DFT (r2SCAN) run on I4O12PdRa [P1, #1] finished: average Bader volume of Ra = 28.3 Å^3, average Bader volume of Pd = 19.1 Å^3, average Bader volume of I = 17.3 Å^3, average Bader volume of O = 16.1 Å^3
r2SCAN+U run on CoO24P6Sb2V3 [P1, #1] finished: average Bader volume of Co = 9.8 Å^3, average Bader volume of V = 7.6 Å^3, average Bader volume of Sb = 20.8 Å^3, average Bader volume of P = 2.9 Å^3, average Bader volume of O = 15.6 Å^3
DFT (r2SCAN) run on AlZn4Zr5 [P4/mmm, #123] finished: average Bader volume of Zr = 17.1 Å^3, average Bader volume of Zn = 19.6 Å^3, average Bader volume of Al = 21.6 Å^3
r2SCAN+rVV10 run on BrO4PbTc [C2/m, #12] finished: average Bader volume of Pb = 22.2 Å^3, average Bader volume of Tc = 11.3 Å^3, average Bader volume of O = 17.8 Å^3, average Bader volume of Br = 37.7 Å^3
r2SCAN+rVV10 run on C14H28N2O4 [P-1, #2] finished: average Bader volume of C = 9.0 Å^3, average Bader volume of H = 5.7 Å^3, average Bader volume of O = 16.9 Å^3, average Bader volume of N = 13.1 Å^3
DFT (r2SCAN) run on Au2Cu5Pd4 [C2/m, #12] finished: average Bader volume of Pd = 15.5 Å^3, average Bader volume of Cu = 11.2 Å^3, average Bader volume of Au = 17.7 Å^3
DFT (r2SCAN) run on AlCu9Sr2 [Cmmm, #65] finished: average Bader volume of Sr = 17.5 Å^3, average Bader volume of Cu = 16.1 Å^3, average Bader volume of Al = 12.1 Å^3
r2SCAN+rVV10 run on Ag2InGaTe2Se2 [C2] finished: average Bader volume of Ag = 24.4 Å^3, average Bader volume of In = 22.8 Å^3, average Bader volume of Ga = 16.4 Å^3, average Bader volume of Te = 39.2 Å^3, average Bader volume of Se = 32.1 Å^3